Calculated properties

Ca2Au4GaAl3 in P-4m2; r2SCAN; bulk modulus 88 GPa
monoclinic Sr$_3$CuIrO$_6$ in No. 15, 300 K; r2SCAN; force from third-order IFCs as % of that from second-order IFCs at classical thermal displacements 16; percent 4-phonon contribution to τ⁻¹ of heat-carrying phonons 4; percentage contribution of tunneling to thermal conductivity 8